triclinic CdZnNbVO7 [P1] by GGA-PBE => volume of the unit cell 160.3 Å³, number of atoms in the cell 11
trigonal InAlPAs [P3m1] by PBE+D3(BJ) => unit-cell volume (4 atoms) 96.17 Å³
Rb4K5Br9 [I4/mmm] by GGA-PBE => unit-cell volume 2272 Å³, number of atoms in the cell 36
tetragonal MgRuGa [I4mm] by r2SCAN meta-GGA => cell volume 91.37 Å³, number of formula units Z 2
monoclinic Na2AgIn3 [Cm] by r2SCAN+rVV10 => volume of the unit cell (Z = 2) 302.6 Å³
orthorhombic Hf3TiNi2Si4 [Amm2] by r2SCAN meta-GGA => volume of the conventional unit cell 301.5 Å³, number of formula units Z 2, volume per atom 15.07 Å³
cubic Fr2MnBr6 [Fm-3m] by r2SCAN+U+rVV10 => volume of the conventional unit cell 1226 Å³, number of formula units Z 4
rhombohedral Sr2AuP [R-3m] by r2SCAN meta-GGA => conventional cell volume (hexagonal axes, Z = 3) 378.5 Å³
YMn2O5 [Pbam] by HSE06 hybrid DFT => cell volume V 347.2 Å³, number of atoms in the cell 32
Ga2B5As2Sb5 [R3m] by MACE-MPA-0 (machine-learned potential) (remark: doubtful: it relaxed to a cell whose proportions differ from the given one's by over 8%) => volume of the conventional unit cell (hexagonal axes, 42 atoms) 821.0 Å³
HfZrSi3 [Cc] by GGA-PBE => volume of the unit cell (Z = 4) 329.7 Å³
monoclinic SrTi2N2Br4 [P2_1/m] by r2SCAN+rVV10 => cell volume V (Z = 2) 426.4 Å³